| Formula | Symmetry | Functional | Result |
|---|---|---|---|
| LaRuRhP2 | I-4m2, No. 119 | GGA-PBEsol | cell volume (Z = 2) 172.4 Å³ |
| tetragonal Li<sub>2</sub>Rb<sub>2</sub>OBr<sub>2</sub> | I4/mmm, no. 139 | BLYP+D3 | unit cell volume (Z = 2) 376.1 Å³ |
| cubic AuNi<sub>4</sub>Hf | F-43m, no. 216 | GGA-PBEsol | unit cell volume 303.9 Å³; number of formula units Z 4 |
| MoSSe | Cm | rev-vdW-DF2 | cell volume 460.1 Å³; number of formula units Z 8 |
| cubic HfS<sub>2</sub> | Fd-3m, no. 227 | PET-OMat-S (machine-learned potential) | volume of the unit cell 1115 Å³; number of atoms in the cell 48 |
| tetragonal NiTiSi<sub>2</sub> | P4/nmm, no. 129 | r²SCAN | unit cell volume 105.8 Å³; number of formula units Z 2 |
| tetragonal FeSr<sub>3</sub>SbO<sub>7</sub> | I4mm, no. 107 | r²SCAN+U | unit cell volume 328.8 Å³; number of atoms in the cell 24; volume per atom 13.70 Å³ |
| cubic SnTiBa<sub>2</sub>O<sub>6</sub> | Fm-3m, no. 225 | GGA-PBEsol | unit cell volume 532.1 Å³; number of formula units Z 4; volume per atom 13.30 Å³ |